First-principles data

Compound; Space group; System; Method; Remark; Result
BaSi2O5; No. 62; -; r2SCAN+rVV10, with faces that a learned potential relaxed and DFT didn't; -; nanoparticle formation energy ΔEf at a size of 5 nm, using slab models relaxed only with a machine-learned interatomic potential -3.093 eV/atom
Fr3B12H12I; No. 166; -; r2SCAN shifted to the HSE06 gap; -; "optical absorption edge at 1 μm⁻¹ (direct transitions only) 5.35 eV; calculated blueshift of the absorption onset from the bandgap 0.07 eV; optical absorption edge at 10 μm⁻¹ (direct transitions only) 6.31 eV; absorption coefficient at 589 nm from direct transitions 0.00 per μm; maximum theoretical PV efficiency for a 0.5-micrometer-thick absorber (direct absorption only) 0.0 %"
BiYSr2O2Te3; No. 8; -; r2SCAN; -; calculated Eg 2.13 eV
MnAu4Bi; P4/mmm; -; r2SCAN; -; "hyperbolic bandwidth 0.00 eV; average interband dielectric loss factor ε″ over the 800–2500 nm band 44"
Al3CrTa2; No. 166; -; r2SCAN; -; "real part of the dielectric function at 633 nm 5.9; dielectric loss factor ε″ at 633 nm wavelength 26"
Al4Ga3InBa2; No. 115; -; r2SCAN; -; "Vzz(Ba) 4.03 ×10²¹ V/m²; asymmetry parameter of the electric field gradient at Ba 0.13; absolute value of the nuclear quadrupole coupling constant of barium 23.0 MHz; highest zero-field quadrupole resonance frequency of the Ba nuclei 11.5 MHz; Vzz(In) -12.3 ×10²¹ V/m²; asymmetry parameter of the electric field gradient at In 0.00"
GaZnCuSe3; No. 8; -; HSE06; -; formation energy per atom -0.70 eV/atom
GaZnHf2; No. 123; -; r2SCAN; -; "per-atom electron population of the occupied Ga(4p) states 2.6; Ga 4p-band center vs. EF (occupied states) -2.96 eV"
BiLaO2Cl2; No. 99; -; r2SCAN; -; splitting of the top two valence bands 0.46 eV
Ce2RbS6; No. 71; -; r2SCAN+rVV10; -; "average Rb Bader charge 0.83 e; average Ce Bader charge 1.92 e; average S Bader charge -0.78 e"
Zr2N2Te; No. 139; -; r2SCAN+rVV10; -; E_hull (compound itself excluded from the hull) 76 meV per atom
Ca4S3Cl2; C2/m; -; HSE06; -; calculated Eg 4.04 eV
MnGaB; Cmmm; -; PBEsol+DMFT at 600 K with a fixed double counting; -; percentage of magnetic-ion-derived states at the poorer edge of the DMFT gap Eg, reported as 0 if Eg is zero or set by a wide band 0.00 %
SnGe4Te5; No. 8; -1% uniaxial strain parallel to [100]; PBE0@PBE; doubtful; calculated Eg 0.91 eV
RuSr3N3; No. 176; -; r2SCAN; -; electron count per formula unit in the interstitial region 0.24
Tl2GeS3; No. 2; -; strained cells' stresses (r2SCAN+rVV10); -; longitudinal elastic stiffness given to AMSET 34 GPa
NpH3; P-3m1; neutral N interstitial, 48-atom cell, H-rich; HSE06; doubtful: it includes the strain energy of another functional's geometry; E_form -2.43 eV
Pmmn Cu3Ge(001) on Fm-3m Ir2P(110); -; -; r2SCAN+rVV10; -; "interfacial work of separation 2.77 J/m^2; shortest distance across the interface 2.35 angstrom; work function difference (Cu3Ge minus Ir2P) -0.39 eV"
Hf2VPd; P4/mmm; -; r2SCAN; -; ρλ figure of merit along the worst transport axis 23.1 ×10⁻¹⁶ Ω m²
1L MoSSe (Se side down)/Al(100); -; -; r2SCAN+rVV10 with HSE06 band edges; this method failed a lab check: a barrier's change between two contacts, against spectra; "electron injection barrier 0.835 eV; hole injection barrier 1.11 eV"
VGaSc2O6; No. 146; -; r2SCAN+U; -; "distance to the convex hull 52 meV per atom; D_calc 4.74 g/cm^3"
InYLa2O; No. 123; -; r2SCAN+rVV10; -; ρλ figure of merit along the worst transport axis 16.7 ×10⁻¹⁶ Ω m²
Cu2CdGeSe2S2; Fmm2; Cd vacancy, in the growth that favours it most; r2SCAN with HSE06 band edges; -; "formation energy at the VBM for charge state 0 2.01 eV; formation energy at the VBM for charge state -1 2.06 eV; formation energy at the VBM for charge state -2 2.27 eV"
Hf2TeSeH2Br2; Pm; -; GW (G0W0@r2SCAN); -; calculated Eg 2.58 eV